Calculated properties

[revTPSS] RuTi3 in P4/mmm: unit cell volume (Z = 1) = 61.64 Å³
[WC] OsLiF6 in R-3: unit cell volume (hexagonal axes) = 311.0 Å³, number of atoms in the cell = 24
[r2SCANh] InFeSr2O5 in Ima2: unit cell volume (36 atoms) = 526.3 Å³
[DFT-r2SCAN] AlGa2 in C2/m: unit cell volume (6 atoms) = 102.4 Å³